First-principles data

DFT (r2SCAN) run on LiGaSi (space group F-43m) (remark: signs depend on the cell's orientation) finished: electronic term of the EO tensor element r41 = -0.74 pm/V
r²SCAN+rVV10 run on HgI2-type zinc chloride finished: Pugh's ratio B/G = 1.97, longitudinal sound velocity = 3.33 km s⁻¹, transverse elastic wave velocity v_t = 1.83 km s⁻¹, Debye-averaged speed of sound = 2.04 km s⁻¹, Debye temperature = 212 K, minimum lattice contribution to the thermal conductivity = 0.47 W/mK
strained cells' levels (r²SCAN, without spin-orbit coupling) run on AgAuSb2Te2 (space group Cc, #9), temperature: 300, bands: hse06, carriers: holes, doping: 19 finished: DP constant for holes = 2.6 eV
DFT (r2SCAN) run on Sr3Rh7Cu2 (space group R-3m, #166) finished: DOS at the Fermi level = 0.75 per eV per atom
DFT (r2SCAN) run on Sm3Os2O10 (space group P-1, #2) finished: DOS at the Fermi level = 0.21 per eV per atom
HSE06 + SOC run on rock salt magnesium sulfide (space group Fm-3m, #225), positive charge carriers (holes) finished: thermoelectric power (TEP) at 600 K with doping of 1e+18 per cubic centimetre = 732 μV/K, thermoelectric power (TEP) at 600 K with doping of 1e+19 per cubic centimetre = 534 μV/K, thermoelectric power (TEP) at 600 K with doping of 1e+20 per cubic centimetre = 338 μV/K, thermoelectric power (TEP) at 600 K with doping of 1e+21 per cubic centimetre = 159 μV/K
r²SCAN+U run on Ni2PuO6 (space group Pnnm) finished: magnetization = 0.46 T, Fermi-level spin polarization = 100 %
DFT (r2SCAN) run on CuAlGeSe4 (space group I-4) (remark: signs depend on the cell's orientation) finished: electro-optic coefficient r63 = -3.59 pm/V, electro-optic coefficient r41 = -3.25 pm/V, electro-optic coefficient r51 = 0.39 pm/V, electro-optic coefficient r13 = -0.10 pm/V